Crystal, Symmetry, Case, Theory, Remark, Result
gupeiite (triiron silicide), -, -, r2SCAN meta-GGA, -, mean Bader basin volume (Fe) 10.6 Å³; mean Bader basin volume (Si) 12.5 Å³
RuNi5, "Pmmn, orthorhombic", -, DFT (PBEsol), -, volume 10.9 Å³ per atom
Ca3MnN4, "Pnma, orthorhombic", -, r2SCAN meta-GGA, -, mean Bader charge (Ca) 1.47 e; mean Bader charge (Mn) 1.52 e; mean Bader charge (N) -1.48 e
ScIn3Se6, "Pmm2, orthorhombic", -, r²SCAN+rVV10, -, net magnetic moment 0.00 μB per atom
YScAlN3, "P3m1, trigonal", under uniaxial strain of +0.8% in the [1-100] direction, PET-OMAD-S (machine-learned potential), -, volume 11.3 Å³ per atom
MoAu5, "Cmmm, orthorhombic", -, WC, not the ground state, theoretical band gap 0.00 eV
film of Ta(100) on monoclinic HfO2(11-1), -, -, r²SCAN+rVV10, -, shortest distance across 2.14 Å; interface dipole 0.293 eV
Ba5Pt2Sn, I4/mcm, -, r2SCAN meta-GGA, -, magnetisation 0.010 T; spin polarisation at Fermi level -7 %
TbIrGa3(1 1 0), "Pm-3m, cubic", -, the study of adsorption in HSE06+D4 (starting from r²SCAN's structures), -, adsorption energy of S by HSE06+D4 -2.49 eV
cristobalite-type BPO4, I-4, Ge on B's site, r²SCAN with HSE06 band edges, further charges may be stable, zero phonon line (hole capture at charge 0) 5.41 eV; relaxation energy (hole capture at charge 0) 2.18 eV; mean phonon energy (hole capture at charge 0) 73 meV; lower bound on the Huang Rhys factor (hole capture at charge 0) 29.7; emission peak if radiative (hole capture at charge 0) 3.24 eV
Sr2Ir2In3Sn, "Cm, monoclinic", -, r2SCAN meta-GGA, -, elastic constant (C44) 60.5 GPa; elastic constant (C55) 32.3 GPa; elastic constant (C66) 29.6 GPa; elastic constant (C15) 0.2 GPa; elastic constant (C25) 1.7 GPa; elastic constant (C35) -0.2 GPa
SrNi2P2, "I4/mmm, tetragonal", -, r2SCAN meta-GGA, -, "electrons per atom (filled shells, Ni 3d) 8.9; band centre from the Fermi level (filled shells, Ni 3d) -2.56 eV; electrons per atom (filled shells, P 3p) 4.1; band centre from the Fermi level (filled shells, P 3p) -4.13 eV"
YbNi2Sn, Fm-3m, -, r2SCAN meta-GGA, -, energy above hull 124 meV/atom; cohesive energy 3.97 eV/atom; density 10.42 g/cm³; formation energy with spin-orbit coupling -0.356 eV/atom
Y4In3GaO12, "P-1, triclinic", -, HSE06+BSE, -, refractive index at 589 nm with excitons 2.166
AgV4Te8, "R-3m, rhombohedral", -, r²SCAN+rVV10, -, "sizes of spin moments (with spin-orbit coupling, V) 1.68 μB"
TaN-terminated Ta2N(11−21)–TiAl(101) interface, -, -, r²SCAN+rVV10, -, spacing 2.22 Å
NiAs-type CuSn, -, -, r2SCAN meta-GGA, -, "electrons per atom (filled shells, Cu 3d) 9.7; band centre from the Fermi level (filled shells, Cu 3d) -3.65 eV; electrons per atom (filled shells, Sn 5s) 1.6; band centre from the Fermi level (filled shells, Sn 5s) -7.27 eV; electrons per atom (filled shells, Sn 5p) 2.8; band centre from the Fermi level (filled shells, Sn 5p) -3.32 eV"
TaFeRhIr, "I-4m2, tetragonal", -, r2SCAN meta-GGA, -, largest spin moment within a sphere 3.05 μB
Mg2Sn2As3P, C2, 119Sn Mössbauer spectrum, r²SCAN+rVV10, -, isomer shift against CaSnO3 or SnO2 (Sn) 1.69 mm/s; quadrupole splitting (Sn) 0.05 mm/s; field gradient Vzz (Sn) -0.55 ×10²¹ V/m²; field gradient's asymmetry (Sn) 0.85
BiNiO(AsO4), "P-1, triclinic", -, r²SCAN+U, -, "rms displacement at 298 K (Bi, a) 0.080 Å; rms displacement at 298 K (Bi, b) 0.068 Å; rms displacement at 298 K (Bi, c) 0.085 Å; rms displacement at 298 K (Ni, a) 0.073 Å; rms displacement at 298 K (Ni, b) 0.081 Å; rms displacement at 298 K (Ni, c) 0.078 Å"
Rb2NaMgCl5, "Cmc2_1, orthorhombic", -, HSE06 hybrid DFT, -, theoretical band gap 5.88 eV
Pnma LaFeO3(100) on Cmce BaSiN2(010), -, -, r²SCAN+rVV10, -, work of separation 0.78 J/m²; shortest distance across 2.63 Å; interface dipole 2.30 eV
AgLi2IrH6, "P-3m1, trigonal", -, DFT (PBEsol), -, mean electron effective mass 0.49 electron masses
VNi12Ge3, "P4/mmm, tetragonal", -, r2SCAN meta-GGA, -, "electrons per atom (filled shells, V 3d) 3.9; band centre from the Fermi level (filled shells, V 3d) -3.14 eV; electrons per atom (filled shells, Ni 3d) 8.9; band centre from the Fermi level (filled shells, Ni 3d) -2.28 eV; electrons per atom (filled shells, Ge 4s) 1.5; band centre from the Fermi level (filled shells, Ge 4s) -10.06 eV"
InGaZnO4, P2/m, "Si on Ga's site next to a vacancy of Zn, an ordered alloy", r2SCAN meta-GGA, the host may rearrange around Si_Ga–v_Zn(+2); a lower state of Si_Ga–v_Zn(+2) may be missing; the host may rearrange around v_Zn(+1); a lower state of v_Zn(+1) may be missing, binding energy (positive if they attract) (Si_Ga(+1) + v_Zn(+1) → Si_Ga–v_Zn(+2)) 0.13 eV
rock-salt ZrN, Fm-3m, +6.75% shear strain between [001] and [110], r2SCAN meta-GGA, -, lowest optical phonon at the zone centre (negative if imaginary) 477.0 cm⁻¹
aluminum monoselenide, "P-6m2, hexagonal", -, r²SCAN+rVV10 and r²SCAN, -, largest shear thickness coupling k2 0.3 %; largest clamped film e31f 0.12 C/m²; largest harvesting figure 0.2 GPa
Na2ZnO2, "P2_1/c, monoclinic", -, r2SCAN meta-GGA, -, field gradient Vzz (Zn) 7.51 ×10²¹ V/m²; field gradient's asymmetry (Zn) 0.73; quadrupole coupling size (Zn) 22.1 MHz; highest NQR line (Zn) 6.13 MHz
Ge2VO6, C2/c, -, r²SCAN+U, -, electron density of states mass 8.8 m_e; effective density of conduction states at 300 K 6.6e+20 per cm³; distance to the next conduction band of its spin 0.00 eV; distance to the conduction bottom of the other spin 0.74 eV; hole mass 7.4 m_e; hole density of states mass 5.2 m_e
ZrPtNi3Pd, Cm, Cm order with 42% unlike pairs, DFT-LDA, doubtful: it includes the strain energy of another functional's geometry, energy relative to the R3m order -5.488 meV/atom
Sr2MnZnO2Se2, "P3m1, trigonal", -, DFT (PBEsol), -, volume 20.6 Å³ per atom
NaBr·2H2O, "P2_1/c, monoclinic", electrons as charge carriers, HSE06+SOC, -, Seebeck coefficient at 600 K (doping 1e+18 per cm³) -473 μV/K; Seebeck coefficient at 600 K (doping 1e+19 per cm³) -278 μV/K; Seebeck coefficient at 600 K (doping 1e+20 per cm³) -111 μV/K